{"compound": "Hf3Ti2Sn3", "space_group": "P63/mcm", "method": "r²SCAN", "distance to the convex hull [meV atom⁻¹]": 0.0, "energy of cohesion [eV atom⁻¹]": 5.26, "density of states at the Fermi level [per eV per atom]": 0.52, "unrenormalized Sommerfeld coefficient γ_0 [mJ/(mol K²)]": 9.76, "density ρ [g/cm^3]": 10.05, "formation enthalpy with spin-orbit coupling [eV atom⁻¹]": -0.483}
{"compound": "Zn₄TlP₃", "space_group": "R3̄m, No. 166", "method": "r²SCAN", "distance to the convex hull [meV atom⁻¹]": 37, "energy of cohesion [eV atom⁻¹]": 2.48, "density of states at the Fermi level [per eV per atom]": 0.07, "unrenormalized Sommerfeld coefficient γ_0 [mJ/(mol K²)]": 1.28, "density ρ [g/cm^3]": 5.79, "formation enthalpy with spin-orbit coupling [eV atom⁻¹]": -0.194}